CsFe2Se3 (space group Cmcm)
functional: r2SCAN+rVV10 shifted to the HSE06 gap
a-axis refractive index at 589 nm: 3.16
n (E ∥ b, λ = 589 nm): 2.63
n (E ∥ c, λ = 589 nm): 3.26

Cs2TcBr5F (space group I4mm)
functional: r2SCAN+rVV10 shifted to the HSE06 gap
ordinary refractive index at 589 nm: 2.07
n (E ∥ c, λ = 589 nm): 1.91

ZnSb2O6 (space group P-31m)
functional: r2SCAN shifted to the HSE06 gap
ordinary refractive index at 589 nm: 2.00
n (E ∥ c, λ = 589 nm): 1.93

RaCdOSe (space group P6<sub>3</sub>mc)
functional: r2SCAN+rVV10 shifted to the HSE06 gap
ordinary refractive index at 589 nm: 2.46
n (E ∥ c, λ = 589 nm): 2.22

thorium oxysulfide (ThOS) (space group P4/nmm)
functional: r2SCAN shifted to the HSE06 gap
ordinary refractive index at 589 nm: 2.68
n (E ∥ c, λ = 589 nm): 2.57

Cd<sub>2</sub>ZnSe<sub>3</sub> (space group Imm2)
functional: r2SCAN+rVV10 shifted to the HSE06 gap
a-axis refractive index at 589 nm: 2.71
n (E ∥ b, λ = 589 nm): 2.74
n (E ∥ c, λ = 589 nm): 2.75

Y<sub>6</sub>TeO<sub>12</sub> (space group R-3)
functional: r2SCAN shifted to the HSE06 gap
ordinary refractive index at 589 nm: 1.95
n (E ∥ c, λ = 589 nm): 1.92

Hg<sub>2</sub>Mo<sub>5</sub>O<sub>16</sub> (space group P2/c)
functional: r2SCAN shifted to the HSE06 gap
n (E ∥ b, λ = 589 nm): 2.25
refractive index n for 589 nm light polarised at 49° to the c axis: 2.36
principal refractive index at 589 nm (29° from a): 2.51

X1-holmium monosilicate
functional: r2SCAN shifted to the HSE06 gap
principal refractive index at 589 nm (30° from a): 1.83
n (E ∥ b, λ = 589 nm): 1.84
refractive index n for 589 nm light polarised at 46° to the c axis: 1.86

Sr2Fe2O5 (space group Fmmm)
functional: r2SCAN+U shifted to the HSE06 gap
a-axis refractive index at 589 nm: 2.11
n (E ∥ b, λ = 589 nm): 2.04
n (E ∥ c, λ = 589 nm): 2.15

C<sub>11</sub>H<sub>13</sub>CuNO<sub>6</sub> (space group P2<sub>1</sub>)
functional: r2SCAN+rVV10 shifted to the HSE06 gap
principal refractive index at 589 nm (34° from a): 1.64
n (E ∥ b, λ = 589 nm): 1.64
refractive index n for 589 nm light polarised at 37° to the c axis: 1.75

AgTeO4 (space group Cccm)
functional: r2SCAN shifted to the HSE06 gap
a-axis refractive index at 589 nm: 2.16
n (E ∥ b, λ = 589 nm): 2.03
n (E ∥ c, λ = 589 nm): 2.65

CaPuO<sub>2</sub>I (space group P2<sub>1</sub>/m)
functional: r2SCAN shifted to the HSE06 gap
principal refractive index at 589 nm (38° from a): 1.97
refractive index n for 589 nm light polarised at 24° to the c axis: 2.01
n (E ∥ b, λ = 589 nm): 2.07

Mn<sub>2</sub>VBr<sub>6</sub> (space group C2/m)
functional: r2SCAN+U+rVV10 shifted to the HSE06 gap
refractive index n for 589 nm light polarised at 35° to the c axis: 1.96
n (E ∥ b, λ = 589 nm): 2.03
principal refractive index at 589 nm (48° from a): 2.03

Na<sub>4</sub>Ho<sub>3</sub>YSe<sub>8</sub> (space group R-3m)
functional: r2SCAN+rVV10 shifted to the HSE06 gap
ordinary refractive index at 589 nm: 2.57
n (E ∥ c, λ = 589 nm): 2.40

TlCaRhF<sub>6</sub> (space group Imma)
functional: r2SCAN shifted to the HSE06 gap
a-axis refractive index at 589 nm: 1.71
n (E ∥ b, λ = 589 nm): 1.61
n (E ∥ c, λ = 589 nm): 1.61

Ba<sub>3</sub>In<sub>2</sub>As<sub>4</sub> (space group C2/c)
functional: r2SCAN+rVV10 shifted to the HSE06 gap
refractive index n for 589 nm light polarised at 24° to the c axis: 3.79
n (E ∥ b, λ = 589 nm): 4.28
principal refractive index at 589 nm (24° from a): 4.26

NiVAsO<sub>6</sub> (space group P-31c)
functional: r2SCAN+U shifted to the HSE06 gap
ordinary refractive index at 589 nm: 2.72
n (E ∥ c, λ = 589 nm): 2.53

LuAM (Lu<sub>4</sub>Al<sub>2</sub>O<sub>9</sub>) (space group P2<sub>1</sub>/c)
functional: r2SCAN shifted to the HSE06 gap
refractive index n for 589 nm light polarised at 3° to the c axis: 1.86
n (E ∥ b, λ = 589 nm): 1.87
index of refraction at 589 nm approximately perpendicular to the bc-plane: 1.88

Al<sub>2</sub>MoO<sub>6</sub> (space group P4<sub>2</sub>/mnm)
functional: r2SCAN shifted to the HSE06 gap
ordinary refractive index at 589 nm: 2.40
n (E ∥ c, λ = 589 nm): 2.55

Rb<sub>2</sub>TlBr<sub>5</sub> (space group I4mm)
functional: r2SCAN+rVV10 shifted to the HSE06 gap
ordinary refractive index at 589 nm: 2.15
n (E ∥ c, λ = 589 nm): 1.91

Cu<sub>3</sub>InTiS<sub>4</sub> (space group P2<sub>1</sub>/m)
functional: r2SCAN shifted to the HSE06 gap
n (E ∥ b, λ = 589 nm): 2.95
RI at 589 nm (close to the ab-plane normal): 2.98
principal refractive index at 589 nm (9° from a): 3.33

HgGa<sub>2</sub>Br<sub>8</sub> (space group C2/m)
functional: r2SCAN+rVV10 shifted to the HSE06 gap
n (E ∥ b, λ = 589 nm): 1.97
principal refractive index at 589 nm (43° from a): 2.04
refractive index n for 589 nm light polarised at 40° to the c axis: 2.07

C5H12Br3Cu2N (space group P-1)
functional: r2SCAN+rVV10 shifted to the HSE06 gap
refractive index n for 589 nm light polarised normal to (001): 1.79
refractive index at 589 nm in a direction 5° from the b axis: 1.83
index of refraction at 589 nm approximately perpendicular to the bc-plane: 1.84